First-principles data

Hf6PtC4 [Cmcm, #63], temperature: 300, mass of: C, mass: 48.0
functional: Boltzmann equation in r²SCAN, with C's mass set to 48
remark: without scattering by electrons; metallic, and in good metals electrons carry most of the heat; the lattice part leaves out scattering by electrons, so may be too high
phonon thermal conductivity along the b axis at T = 300 K from r²SCAN Boltzmann transport calculations with the mass of one atomic species modified: 10.77 W/m-K
phonon thermal conductivity in the c direction at 300 K from the BTE with r2SCAN force constants and one element assigned a different mass: 7.06 W/m-K

Ba3Cr2S6 [R-3c, #167], temperature: 300, mass of: S, mass: 79.0
functional: Boltzmann equation in r²SCAN, with S's mass set to 79
remark: without scattering by spins
phonon thermal conductivity along the b axis at T = 300 K from r²SCAN Boltzmann transport calculations with the mass of one atomic species modified: 1.43 W/m-K
phonon thermal conductivity in the c direction at 300 K from the BTE with r2SCAN force constants and one element assigned a different mass: 1.95 W/m-K